DFT results

crystal & method & result \\
\hline
CsCl-type TmTl(110)/cubic Rb₂Te(110) interface, lattice match 3 & r2SCAN+rVV10 & shortest film–substrate distance 3.05 Å; interfacial dipole 2.02 eV \\
rhombohedral PrAlO₃(01-12)/tetragonal HfO₂(100) interface & r2SCAN+rVV10 & shortest film–substrate distance 1.98 Å \\
tetragonal TiAl(110)/cubic ZnSe(100) interface & r2SCAN+rVV10 & shortest film–substrate distance 2.64 Å; interfacial dipole -0.252 eV \\
WC-type MoP(0001)/hexagonal CaIn₂P₂(0001) interface & r2SCAN+rVV10 & shortest film–substrate distance 2.66 Å; interfacial dipole -0.174 eV \\
R-3m Pt2Te3(0001) on I-42d AgInS2(101) & r2SCAN+rVV10 & shortest film–substrate distance 2.88 Å; interfacial dipole -0.39 eV \\
P4/mcc NbTe4(110) on F-43m BAs(110) & r2SCAN+rVV10 & shortest film–substrate distance 2.27 Å; interfacial dipole -1.36 eV \\
fcc Ag(111)/antifluorite K₂Te(111) interface & r2SCAN+rVV10 & shortest film–substrate distance 3.10 Å; interfacial dipole 2.54 eV \\
fcc Al(100)/trigonal Nd₂O₂Se(01-11) interface & r2SCAN+rVV10 & shortest film–substrate distance 1.85 Å; interfacial dipole 1.25 eV \\
hexagonal WC(10-11)/orthorhombic GeS(100) interface & r2SCAN+rVV10 & shortest film–substrate distance 2.43 Å; interfacial dipole 0.17 eV \\
cubic AlAs(100)/cubic GaAs(100) interface, lattice match 2 & r2SCAN+rVV10 & shortest cross-interface distance d_min 2.44 Å; interfacial dipole 0.07 eV \\
Im-3m Nb(110) on Pnma SrZrO3(001) & r2SCAN+rVV10 & shortest film–substrate distance 2.09 Å; interfacial dipole 2.09 eV \\
cubic TiRu(111)/hexagonal CdS(0001)A interface, lattice match 3 & r2SCAN+rVV10 & shortest film–substrate distance 2.35 Å; interfacial dipole -0.0907 eV \\